DFT results

crystal & symmetry & method & result & expt. \\
\hline
MnIn₂TiO₆ & R3 & r²SCAN+U & elastic stiffness C15 3.3 GPa & - \\
NbRhIr4 & Cmmm & r2SCAN meta-GGA & elastic stiffness C11 536 GPa; elastic stiffness C12 242 GPa; elastic stiffness C13 225 GPa; elastic stiffness C22 515 GPa; elastic stiffness C23 225 GPa; elastic stiffness C33 532 GPa & - \\
LaPt₄Zn & P6̄m2 & r2SCAN meta-GGA & elastic stiffness C11 255 GPa; elastic stiffness C12 130 GPa; elastic stiffness C13 117 GPa; elastic stiffness C33 320 GPa; elastic stiffness C44 31.3 GPa & - \\
K6Na14ZnTl18 & Pm-3 & r2SCAN meta-GGA & elastic stiffness C11 37.2 GPa; elastic stiffness C12 10.1 GPa; elastic stiffness C44 14.8 GPa & - \\
InTe₂ & C2/m & r²SCAN+rVV10 & elastic stiffness C44 7.8 GPa; elastic stiffness C55 11.6 GPa; elastic stiffness C66 9.7 GPa; elastic stiffness C25 -5.6 GPa & - \\
KMnO₂ & P2₁/m & r²SCAN+U & elastic stiffness C46 4.4 GPa & - \\
cubic rhenium trioxide & - & r2SCAN meta-GGA & elastic stiffness C11 686 GPa; elastic stiffness C12 57.8 GPa; elastic stiffness C44 74.8 GPa & C11 = 570 GPa (ReO3 type, single crystal, 303 K, free vibration resonance), C12 = 7 GPa (ReO3 type, single crystal, 303 K, free vibration resonance), C44 = 68 GPa (ReO3 type, single crystal, 303 K, free vibration resonance) \\
HfSiTe4 & Cmc21 & r²SCAN+rVV10 & elastic stiffness C44 22.4 GPa; elastic stiffness C55 25.0 GPa; elastic stiffness C66 14.6 GPa & - \\
C₄H₁₃Na₅O₁₆P₂ & C2/c & r²SCAN+rVV10 & elastic stiffness C44 20.0 GPa; elastic stiffness C55 17.5 GPa; elastic stiffness C66 6.2 GPa; elastic stiffness C15 -3.9 GPa; elastic stiffness C25 1.0 GPa; elastic stiffness C35 0.9 GPa & - \\
C₁₀H₉AgF₃N₃O₃S & P1̄ & r²SCAN+rVV10 & elastic stiffness C11 24.5 GPa; elastic stiffness C12 13.8 GPa; elastic stiffness C13 13.4 GPa; elastic stiffness C22 40.5 GPa; elastic stiffness C23 12.3 GPa; elastic stiffness C33 18.3 GPa & - \\
C₆H₂₀CoN₂O₁₂ & P1̄ & r²SCAN+U+rVV10 & elastic stiffness C45 -1.5 GPa; elastic stiffness C46 -5.9 GPa; elastic stiffness C56 2.3 GPa & - \\
Ca₂Pd₂Pt & Immm & r2SCAN meta-GGA & elastic stiffness C44 21.3 GPa; elastic stiffness C55 12.4 GPa; elastic stiffness C66 47.5 GPa & - \\
Li₄PtGaO₆ & C2 & r2SCAN meta-GGA & elastic stiffness C44 51.1 GPa; elastic stiffness C55 51.3 GPa; elastic stiffness C66 77.2 GPa; elastic stiffness C15 16.9 GPa; elastic stiffness C25 -13.0 GPa; elastic stiffness C35 2.4 GPa & - \\
chromium tetraphosphide & Cc & r2SCAN meta-GGA & elastic stiffness C11 273 GPa; elastic stiffness C12 72.0 GPa; elastic stiffness C13 19.9 GPa; elastic stiffness C22 226 GPa; elastic stiffness C23 6.8 GPa; elastic stiffness C33 211 GPa & - \\
Cu₂InGaSe₄ & I4̄2m & r2SCAN meta-GGA & elastic stiffness C11 88.7 GPa; elastic stiffness C12 56.2 GPa; elastic stiffness C13 54.2 GPa; elastic stiffness C33 86.7 GPa; elastic stiffness C44 37.6 GPa; elastic stiffness C66 39.1 GPa & - \\
SrCd & Pm3̄m & r2SCAN meta-GGA & elastic stiffness C11 41.1 GPa; elastic stiffness C12 19.8 GPa; elastic stiffness C44 21.9 GPa & - \\